Simulation summary

## Be2Al6O11 (space group P2_1, no. 4)
r²SCAN results
total magnetic moment: 0.00 μB/formula unit

## BaSrRu2O6 (space group Imm2)
TPSS results
remark: another spin order may be lower
total magnetic moment: 3.99 μB/formula unit

## CoNi2B (space group P1, no. 1)
HSE06 results
remark: another spin order may be lower
total magnetic moment: 2.75 μB/formula unit

## chalcopyrite CGSe (space group I-42d, no. 122)
r²SCAN results
total magnetic moment: 0.00 μB/formula unit